Ag3InGa9 (C2/m) by DFT (r2SCAN) => R at λ = 450 nm 84 %, R at λ = 550 nm 85 %, R at λ = 633 nm 85 %, R at λ = 650 nm 85 %
orthorhombic Ta3Mo5 (Immm, orthorhombic) by DFT (r2SCAN) => R at λ = 450 nm 57 %, R at λ = 550 nm 57 %, R at λ = 633 nm 60 %, R at λ = 650 nm 61 %
monoclinic Ir2Ga5 (C2/c, monoclinic) by DFT (r2SCAN) => R at λ = 450 nm 48 %, R at λ = 550 nm 49 %, R at λ = 633 nm 52 %, R at λ = 650 nm 52 %
rhombohedral YMg2Au4In (R-3m, rhombohedral) by DFT (r2SCAN) => R at λ = 450 nm 71 %, R at λ = 550 nm 63 %, R at λ = 633 nm 64 %, R at λ = 650 nm 65 %
tetragonal MgCoAl5 (P4/mmm, tetragonal) by DFT (r2SCAN) => R at λ = 450 nm 61 %, R at λ = 550 nm 64 %, R at λ = 633 nm 67 %, R at λ = 650 nm 67 %
orthorhombic Sr2Pt2Al (Fdd2, orthorhombic) by DFT (r2SCAN) => R at λ = 450 nm 43 %, R at λ = 550 nm 57 %, R at λ = 633 nm 58 %, R at λ = 650 nm 59 %
monoclinic Y3Mg2Zn2 (C2/m, monoclinic) by DFT (r2SCAN) => R at λ = 450 nm 51 %, R at λ = 550 nm 50 %, R at λ = 633 nm 51 %, R at λ = 650 nm 52 %
tetragonal V2CrMn (P4/mmm, tetragonal) by DFT (r2SCAN) => R at λ = 450 nm 55 %, R at λ = 550 nm 51 %, R at λ = 633 nm 50 %, R at λ = 650 nm 50 %